We ran PBEsol on KMgRhH6 (F-43m) and found that its static dielectric constant ε0 is 53.6. We ran r2SCAN on cubic BaY2O4 (Fd-3m) and found that its static dielectric constant ε0 is 14.8. We ran PBEsol on bismuthinite (Bi2S3) (Pnma) and found that its static dielectric constant ε0 is 67.5. In the lab, it shows a static permittivity of 100 (single crystal). We ran r²SCAN+U and HSE06 on MnSeO3 (P21/c) and found that its static dielectric constant ε0 is 8.9. When MgMnCr4Se8 (F-43m) is calculated with r²SCAN and HSE06, the static dielectric constant ε0 is 10.6. We ran r²SCAN+U and HSE06 on tetragonal Zn2VO(PO4)2 (I4cm) and found that its static dielectric constant ε0 is 7.1. When monoclinic BaSrCaS3 (C2/m) is calculated with r²SCAN+D4, the static dielectric constant ε0 is 11.9. When Be2Sn2AsP3 (C2) is calculated with r2SCAN, the static dielectric constant ε0 is 12.1.